Computed values

| crystal | symmetry | method | DOS(E$_{F}$) [per eV per atom] |
|---|---|---|---|
| SrMnCuAs$_{2}$ | I$\bar{4}$m2, no. 119 | r2SCAN | 0.22 |
| La4SnTe3 | I4/mmm | r2SCAN+rVV10 | 0.45 |
| ScMg$_{4}$Pd$_{15}$ | P4/mmm, no. 123 | r2SCAN | 0.88 |
| Ti$_{12}$RhAl$_{3}$ | P4/mmm, no. 123 | r2SCAN | 1.08 |
| Y4NiSe2S | P2/m | r2SCAN | 0.45 |
| Mg$_{17}$In$_{12}$ | I$\bar{4}$3m, no. 217 | r2SCAN | 0.37 |
| Sc$_{3}$Pd$_{2}$Al | P4/mmm, no. 123 | r2SCAN | 0.68 |
| Y$_{4}$NiIr$_{2}$ | R$\bar{3}$m, no. 166 | r2SCAN | 0.48 |
| Ti3NiIr2InAl2 | Amm2 | r2SCAN | 0.19 |
| LaRh3Sb2 | C2/m | r2SCAN | 0.31 |
| GdCu3Mn4O12 | Im-3 | r2SCAN+U | 0.14 |
| CrMnAs | F$\bar{4}$3m, no. 216 | r2SCAN | 0.42 |
| Sc$_{12}$Ni$_{5}$Al | Immm, no. 71 | r2SCAN | 0.93 |
| La$_{2}$Cu$_{4}$GaSn$_{3}$ | P$\bar{4}$m2, no. 115 | r2SCAN | 0.38 |
| ThPd$_{6}$Hg | P4/mmm, no. 123 | r2SCAN | 0.39 |
| BaSn$_{2}$Sb$_{2}$ | R$\bar{3}$m, no. 166 | r2SCAN+rVV10 | 0.008 |
| BaAg8Zn4 | I4/mmm | r2SCAN | 0.38 |
| La$_{3}$CoO$_{7}$ | Cmcm, no. 63 | r2SCAN+U | 0.20 |
| Sr$_{4}$AuIn | C2/c, no. 15 | r2SCAN | 0.85 |
| Ca$_{2}$SnN | Cmcm, no. 63 | r2SCAN | 0.16 |
| Ca$_{4}$PdGe | C2/c, no. 15 | r2SCAN | 0.49 |
| LaY$_{6}$Sc$_{2}$ | P$\bar{6}$2m, no. 189 | r2SCAN | 1.24 |
| CaMg$_{3}$Ag | Cmmm, no. 65 | r2SCAN | 0.46 |
| Ca$_{3}$ZnGe$_{3}$ | C2/m, no. 12 | r2SCAN | 0.21 |